Calculated properties

- zinc-blende ZnS, diffusion of interstitial oxygen, charge state 0: CCSD(T) embedded in RPA+ (remark: this method missed its lab check) migration barrier (in all three dimensions) 1.64 eV
- bulk 2H-MoS2, diffusion of interstitial aluminum, charge state +1: DFT-HSE06 migration barrier (within the (0 0 1) plane) 1.35 eV
- ordered zinc-blende Si0.5Ge0.5, diffusion of interstitial vanadium, charge state +2, unpaired electrons: 3: DFT-r2SCAN migration barrier (in all three dimensions) 1.45 eV
- Al2O3 in R-3c, Si migration by the vacancy mechanism, corundum, on Al's site, paired with a vacancy of Al, charge -2: DFT-r2SCAN migration barrier (within the (0 0 1) plane) 2.32 eV, top of the highest hop in which the guest moves 2.32 eV, upper bound on the migration barrier (in all three dimensions) 2.52 eV
- Ni2IrZn4 in I4/mmm, diffusion of interstitial zinc, path: the easiest: r2SCAN on a learned potential's paths migration barrier 0.95 eV
- hexagonal La2O3, diffusion of interstitial zinc, charge state +2: CCSD(T) embedded in RPA+ (remark: The lowest form's or the saddle's largest moves, in the smaller cell and then in HSE06, add up to over 0.8 Å, so HSE06's value is less sure; this method missed its lab check) migration barrier (within the (0 0 1) plane) 0.33 eV
- Cu, diffusion of the Mn_Cu-V_Cu complex: DFT-r2SCAN migration barrier (in all three dimensions) 0.75 eV, top of the highest hop in which the guest moves 0.59 eV, activation energy of diffusion 1.87 eV, vacancy formation energy 1.18 eV, solute-vacancy binding energy (positive if they attract) 0.06 eV; vs experiment: Cu (Fm-3m): activation energy of diffusion 44 kcal/mol (for Mn)
- Si, Ga migration by the vacancy mechanism, diamond-cubic, on Si's site, paired with a vacancy of Si, charge 0, unpaired electrons: 1: DFT-HSE06 (remark: this method missed its lab check) migration barrier (in all three dimensions) 1.55 eV
- SrTiO3 in I4/mcm, Cr migration by the interstitial mechanism, tetragonal, charge +2, unpaired electrons: 4: DFT-HSE06 (remark: The search reached its limit of time before it had tried every likely hop, so a lower path is likelier than usual; The lowest form's or the saddle's largest moves, in the smaller cell and then in HSE06, add up to over 0.8 Å, so HSE06's value is less sure) migration barrier (in all three dimensions) 2.00 eV
- ZnSe, diffusion of interstitial sodium, charge state +1: RPA+ on HSE06's orbitals (remark: this method missed its lab check) migration barrier (in all three dimensions) 0.95 eV
- monoclinic HfO2, diffusion of interstitial titanium, charge state +4: DFT-HSE06 migration barrier (along [1 0 1]) 2.32 eV
- bulk 2H-WSe2, diffusion of interstitial titanium, charge state +1, unpaired electrons: 3: DFT-HSE06 migration barrier (within the (0 0 1) plane) 0.80 eV
- diamond-cubic C, diffusion of interstitial hydrogen, charge state +1: RPA+ on r2SCAN's orbitals migration barrier (in all three dimensions) 0.17 eV
- ZnO in P63mc, Ta migration by the interstitial mechanism, wurtzite, charge +3: DFT-HSE06 (remark: In r2SCAN a form with the displaced host atom further from the guest, or the host further rearranged, lies up to 0.6 eV below the lowest compact form; In r2SCAN, at the highest saddle, a mostly filled level lies 0.18 eV above the host's conduction edge, so with that method's gap the defect may not hold this charge there) migration barrier (within the (0 0 1) plane) 1.48 eV
- bcc Ta, diffusion of the Ge_Ta-V_Ta complex: DFT-r2SCAN migration barrier (in all three dimensions) 0.94 eV, top of the highest hop in which the guest moves 0.64 eV, activation energy of diffusion 3.52 eV, vacancy formation energy 3.05 eV, solute-vacancy binding energy (positive if they attract) 0.46 eV
- β-Si3N4, diffusion of interstitial aluminum, charge state +1: DFT-HSE06 (remark: this method missed its lab check) migration barrier (along [0 0 1]) 0.41 eV
- B82-Zr2Al in P6_3/mmc, diffusion of interstitial zirconium, path: the easiest: r2SCAN on a learned potential's paths migration barrier 0.14 eV
- CaScO(BO3) in Pnma, migration of the calcium vacancy, ion charge: 2, path: the easiest: HSE06 on a learned potential's paths migration barrier 1.55 eV